MgV6O5F19 (P1) was studied in HSE06 hybrid DFT, where its calculated minimum direct band gap equals 2.76 eV.

Within r2SCAN meta-GGA, RaNbO3 (Pm-3m) is found to have an ε_2 at 0.5 eV excluding the intraband (Drude) term of 1.2, an ε_2 at 0.75 eV excluding the intraband (Drude) term of 0.32, an ε_2 at 1 eV excluding the intraband (Drude) term of 0.13, an ε_2 at 1.25 eV excluding the intraband (Drude) term of 0.06, an ε_2 at 1.5 eV excluding the intraband (Drude) term of 0.02 and an ε_2 at 2 eV excluding the intraband (Drude) term of 0.00.

Within r2SCAN meta-GGA, B9 Hg1 Rb2 Se9 (P-1, no. 2) is found to have an electron effective mass of 0.77 m_0.

Within r²SCAN+rVV10, Tl3PaV2Se6 (C2/m) is found to have a vanadium electric field gradient (V_zz) of 0.77 ×10²¹ V/m², a V-site field-gradient asymmetry parameter of 0.97, an absolute value of eQV_zz/h at the vanadium nucleus of 0.973 MHz and a highest NQR transition frequency for V of 0.188 MHz.

Within HSE06 hybrid DFT, Cl7 Cs3 Mn1 (P4/mbm, no. 127) is found to have a max abs(m) in Mn atomic spheres of 3.16 Bohr magnetons.

the Ta2Se/PtSe2 monolayer junction was studied in r²SCAN+rVV10 with HSE06 band edges (remark: this method failed a lab check: a barrier's change between two contacts, against spectra), where its electron injection barrier equals 0.407 eV and its hole injection barrier equals 1.33 eV.

P2O5 (P41212) was studied in r2SCAN meta-GGA, where its P 3p orbital occupancy per atom equals 1.1, its occupied P 3p band center relative to the valence band maximum equals -7.64 eV, its O 2p orbital occupancy per atom equals 4.8 and its occupied O 2p band center relative to the valence band maximum equals -3.84 eV.

A (100) slab of Sn1 Te4 Y2 (C2/m, no. 12) (top layer half a plane of Sn, then Te, from the bulk band edges) was studied in r²SCAN+rVV10, where its surface ionization potential (IP) equals 4.60 eV.

Within r2SCAN meta-GGA, Ir1 Mg1 Pt1 Sc1 (P4mm, no. 99) is found to have a scandium electric field gradient (V_zz) of 1.42 ×10²¹ V/m², a Sc-site field-gradient asymmetry parameter of 0.00, an absolute value of eQV_zz/h at the scandium nucleus of 7.55 MHz, a highest NQR transition frequency for Sc of 1.62 MHz, a magnesium electric field gradient (V_zz) of 0.35 ×10²¹ V/m² and a Mg-site field-gradient asymmetry parameter of 0.00.

Within r²SCAN with spin–orbit coupling, Fe2Ni9Ga (P4/mmm) is found to have a spin magnetization μ₀M of 1.05 T.

Within r2SCAN meta-GGA, Nb1 Pd2 Pt1 (I4/mmm, no. 139) is found to have an absolute value of eQV_zz/h at the palladium nucleus of 24.3 MHz and a highest NQR transition frequency for Pd of 7.28 MHz.

A (11-2) slab of Ag2 Ni1 O2 (C2/m, no. 12) (top layer AgO, then Ni) was studied in r2SCAN meta-GGA, where its shift of the outer Ag atoms toward the vacuum, relative to the slab midplane equals 0.07 Å and its shift of the outer O atoms toward the vacuum, relative to the slab midplane equals -0.03 Å.